AgCo<sub>2</sub>Se<sub>4</sub> in No. 12 | r²SCAN+rVV10, harmonic, at constant volume | harmonic heat capacity at 298 K by r2SCAN: 162.4 J/(mol K)
Sr3Rh4Si4 in I-43m | r2SCAN meta-GGA | energy above hull: 43 meV/atom | cohesive energy: 5.03 eV/atom | states at Fermi level: 0.39 per eV per atom | unenhanced Sommerfeld coefficient: 10.0 mJ/(mol K²) | density: 6.04 g/cm³
La<sub>2</sub>SbTe in No. 123 | r²SCAN+rVV10 | energy above hull: 0.0 meV/atom | cohesive energy: 5.16 eV/atom | states at Fermi level: 0.41 per eV per atom | unenhanced Sommerfeld coefficient: 3.88 mJ/(mol K²) | density: 6.40 g/cm³ | formation energy with spin-orbit coupling: -1.719 eV/atom
ordered Ga<sub>0.5</sub>Al<sub>1.5</sub>O<sub>3</sub> in No. 2 | r2SCAN meta-GGA | vibrational entropy (50 K): 1.5 J/(mol K) | vibrational entropy (100 K): 9.0 J/(mol K) | vibrational entropy (200 K): 34.5 J/(mol K) | vibrational entropy (298 K): 62.5 J/(mol K) | vibrational entropy (600 K): 131.0 J/(mol K) | vibrational entropy (1000 K): 190.0 J/(mol K)